Simulation summary

| Compound | Theory | Remark | Result |
|---|---|---|---|
| Fm-3m Co2MnSi(110) on Pnma LaGaO3(100) | r²SCAN+rVV10 | this method failed a lab check: work of separation | ideal work of separation (W_sep) 1.58 J m-2 |
| NiSb(10-10)/Pb(111) | r²SCAN+rVV10 | - | ideal work of separation (W_sep) 1.14 J m-2; shortest nearest-neighbor distance across the interface 2.77 Å; work function difference (film minus the substrate) 1.04 eV |
| NaInSe2(10-11)/TlErS2(0001) | r²SCAN+rVV10 | - | ideal work of separation (W_sep) 0.538 J m-2; shortest nearest-neighbor distance across the interface 2.68 Å; interfacial dipole energy 0.299 eV |
| Ta2O5(100)/AgAlS2(103) | r²SCAN+rVV10 | - | ideal work of separation (W_sep) 1.30 J m-2; shortest nearest-neighbor distance across the interface 1.76 Å; interfacial dipole energy -1.44 eV |
| Re(0001) on BN(110) (zinc blende structure) | r²SCAN+rVV10 | this method failed its lab check | separation work 2.89 J m-2; min(W_sep, 2γ_metal) 2.89 J m-2; Young–Dupré contact angle 96 deg |
| LiPb(01-12)/RbLaS2(10-14) | r²SCAN+rVV10 | this method failed a lab check: work of separation | ideal work of separation (W_sep) 0.51 J m-2 |
| TiN(100)/Y2Si2O7(010) | r²SCAN+rVV10 | this method failed a lab check: work of separation | ideal work of separation (W_sep) 0.994 J m-2 |
| Ag(110)/Fe3Al2Si4(010) | r²SCAN+rVV10 | - | ideal work of separation (W_sep) 2.48 J m-2; shortest nearest-neighbor distance across the interface 2.52 Å; work function difference (film minus the substrate) 0.13 eV |
| Tl(10-10)/Sr3Ti2O7(001) | r²SCAN+rVV10 | this method failed a lab check: work of separation | ideal work of separation (W_sep) 0.526 J m-2 |
| Ir(100)/Sr2ZnN2(001) | r²SCAN+rVV10 | this method failed a lab check: work of separation | ideal work of separation (W_sep) 1.51 J m-2 |
| TeO2(100)/AlF3(01-12) | r²SCAN+rVV10 | - | ideal work of separation (W_sep) 0.41 J m-2; shortest nearest-neighbor distance across the interface 1.84 Å; interfacial dipole energy -1.83 eV |
| trigonal La2O3(0001)/AlP(111)A | r²SCAN+rVV10 | - | ideal work of separation (W_sep) 1.88 J m-2; shortest nearest-neighbor distance across the interface 1.84 Å; interfacial dipole energy -1.57 eV |